Simulation summary

1. ZnP [P-1, No. 2]: DFT (PBEsol) unit cell volume (4 atoms) 70.55 Å³
2. NaYBe2F8 [I-4m2, No. 119]: hybrid DFT (HSE06) unit cell volume 281.3 Å³, number of formula units Z 2, volume per atom 11.72 Å³
3. Ti2SiGeO8 [I-4m2, No. 119]: MACE-MPA-0+D3(BJ) (machine-learned potential) unit cell volume (24 atoms) 244.6 Å³, volume per atom 10.19 Å³
4. Li2MgZnN2 [R3m, No. 160]: r²SCAN+D4 unit cell volume (hexagonal axes) 175.9 Å³, number of formula units Z 3
5. moganite (SiO2) [C2/c, No. 15]: MACE-MPA-0 (machine-learned potential) unit cell volume (36 atoms) 495.2 Å³
6. TmMgIn [P-62m]: DFT (PBE) unit cell volume (Z = 3) 224.2 Å³
7. PdV2S6 [C2/m]: r²SCAN+rVV10 unit cell volume 316.1 Å³, number of atoms in the cell 18
8. CrO2F2 [P2_1/c, No. 14]: r²SCAN+rVV10 unit cell volume (20 atoms) 244.4 Å³
9. TaRuO4 [Cmmm]: DFT-LDA unit cell volume 128.8 Å³, number of atoms in the cell 12, volume per atom 10.73 Å³
10. SnGeO4 [Immm]: rigid-ion Morse (force field) unit cell volume 511.7 Å³, number of atoms in the cell 48
11. SrCdCu4O6 [Pmm2, No. 25]: DFT (PBEsol) unit cell volume (12 atoms) 149.3 Å³, volume per atom 12.44 Å³
12. K4ZnAs2 [R-3m, No. 166]: HSE06+D3 unit cell volume (hexagonal axes, 21 atoms) 718.4 Å³
13. C15 MgZn2 [Fd-3m, No. 227]: rVV10 unit cell volume 405.2 Å³, number of atoms in the cell 24
14. VCrGaC [P-3m1, No. 164]: DFT (r2SCAN) unit cell volume 90.85 Å³, number of formula units Z 2
15. ordered In0.25Al0.75Sb [Pmm2, No. 25]: HISS unit cell volume (8 atoms) 242.0 Å³
16. LaGaTe2 [Pmc2_1, No. 26]: DFT (PBEsol) unit cell volume 225.8 Å³, number of atoms in the cell 8